crystal; symmetry; functional; result
C8H8O4F2; P-1; r2SCAN+rVV10; "electron occupation of the 2p subshell per carbon atom 2.5; carbon 2p band centre (filled states only, valence band top at zero) -5.35 eV; electron occupation of the 1s subshell per hydrogen atom 0.7; hydrogen 1s band centre (filled states only, valence band top at zero) -5.36 eV; electron occupation of the 2p subshell per oxygen atom 4.4; oxygen 2p band centre (filled states only, valence band top at zero) -3.86 eV"
Ba3YPt2O9; P-3m1; r2SCAN; "electron occupation of the 2p subshell per oxygen atom 5.1; normalized first moment of the occupied O 2p projected density of states about E_F -2.85 eV"
K4AgBr5; I4; r2SCAN+rVV10; "electron occupation of the 3p subshell per potassium atom 6.0; potassium 3p band centre (filled states only, valence band top at zero) -12.36 eV; electron occupation of the 4d subshell per silver atom 10; silver 4d band centre (filled states only, valence band top at zero) -1.69 eV; electron occupation of the 4p subshell per bromine atom 5.7; bromine 4p band centre (filled states only, valence band top at zero) -1.59 eV"
Tl3Sc3HfS8; R-3m; r2SCAN; "electron occupation of the 6s subshell per thallium atom 1.9; thallium 6s band centre (filled states only, valence band top at zero) -4.71 eV; electron occupation of the 6p subshell per thallium atom 0.9; electron occupation of the 3d subshell per scandium atom 1.6; electron occupation of the 5d subshell per hafnium atom 2.5; electron occupation of the 3p subshell per sulfur atom 4.7"
Ti4Nb2In3N3; C2/c; r2SCAN; "electron occupation of the 3d subshell per titanium atom 2.7; normalized first moment of the occupied Ti 3d projected density of states about E_F -2.59 eV; electron occupation of the 4d subshell per niobium atom 4.0; normalized first moment of the occupied Nb 4d projected density of states about E_F -2.97 eV; electron occupation of the 5s subshell per indium atom 1.1; normalized first moment of the occupied In 5s projected density of states about E_F -6.11 eV"
CePd2Al2; P4/nmm; r2SCAN; "electron occupation of the 3p subshell per aluminum atom 2.0; normalized first moment of the occupied Al 3p projected density of states about E_F -2.65 eV"
Nd2BiN; P4/nmm; r2SCAN+rVV10; "electron occupation of the 5d subshell per neodymium atom 1.7; normalized first moment of the occupied Nd 5d projected density of states about E_F -2.54 eV; electron occupation of the 6s subshell per bismuth atom 1.7; normalized first moment of the occupied Bi 6s projected density of states about E_F -10.48 eV; electron occupation of the 6p subshell per bismuth atom 3.8; normalized first moment of the occupied Bi 6p projected density of states about E_F -1.91 eV"
magnesium thioindate (MgIn2S4); R-3m; r2SCAN+rVV10; "electron occupation of the 5s subshell per indium atom 0.9; indium 5s band centre (filled states only, valence band top at zero) -6.47 eV; electron occupation of the 5p subshell per indium atom 1.5; electron occupation of the 3p subshell per sulfur atom 4.8; sulfur 3p band centre (filled states only, valence band top at zero) -2.26 eV"